compound & space group & system & theory & remark & result \\
\hline
VMg$_{2}$N$_{3}$ & Cmc2$_{1}$ & O$_\text{N}$, site 8b at 0.15 0.18 0.58 & r2SCAN with HSE06 band edges & further charges may be stable & (0/+1) charge transition level above the VBM 2.29 eV; (0/+1) charge transition level below the CBM 0.77 eV \\
Ni$_{3}$YP$_{2}$ & C2/m & - & r2SCAN & - & elastic constant C$_{11}$ 302 GPa; elastic constant C$_{12}$ 107 GPa; elastic constant C$_{13}$ 117 GPa; elastic constant C$_{22}$ 286 GPa; elastic constant C$_{23}$ 126 GPa; elastic constant C$_{33}$ 250 GPa \\
Pnma ZrPtGe(100) on F-43m ZnSe(100) & - & - & r2SCAN+rVV10 & this method failed a lab check: work of separation & work per unit area to separate the interface into two free surfaces 2.22 J/m2 \\
benitoite (TiBaSi$_{3}$O$_{9}$) & - & holes in the valence band & HSE06 with spin–orbit coupling & - & maximum PF/τ at 300 K 13 ×10¹⁰ W/(m K² s); maximum PF/τ at 600 K 26 ×10¹⁰ W/(m K² s); maximum PF/τ at 900 K 32 ×10¹⁰ W/(m K² s) \\
K3Zn2HF6 & I4/mmm & - & r2SCAN shifted to the HSE06 gap & - & n(0) 1.50; electronic dielectric constant 2.26; n at 589 nm 1.52; double refraction at long wavelengths 0.040; birefringence value (Δn) at λ = 589 nm 0.045; Abbe number 63 \\
CdHgAgCl$_{5}$ & C2/c & - & r2SCAN+rVV10 & - & mean Bader charge on silver atoms 0.63 e; mean Bader charge on mercury atoms 0.91 e; mean Bader charge on cadmium atoms 1.23 e; mean Bader charge on chlorine atoms -0.55 e \\
MoV & Cmmm & - & r2SCAN & - & elastic constant C$_{44}$ 119 GPa; elastic constant C$_{55}$ 74.3 GPa; elastic constant C$_{66}$ 35.4 GPa \\
MoW$_{2}$Se$_{2}$S$_{4}$ & P$\bar{6}$m2 & V$_\text{S}$, site 2h at 1/3 2/3 0.41, in the growth that favours it most & r2SCAN+rVV10 with HSE06 band edges & further charges may be stable & charge-state 0 formation energy (E$_{F}$ at the VB maximum) 2.12 eV; charge-state -1 formation energy (E$_{F}$ at the VB maximum) 3.32 eV; charge-state -2 formation energy (E$_{F}$ at the VB maximum) 4.64 eV \\